Calculated properties

r2SCAN+SOC gives Pd3PtAu2Zn2 (space group I4mm) (remark: doubtful: it includes the strain energy of another functional's geometry) a formation energy referenced to the P4/mmm phases of Pd$_{2}$AuZn and Pt$_{2}$AuZn of -2.614 meV per atom.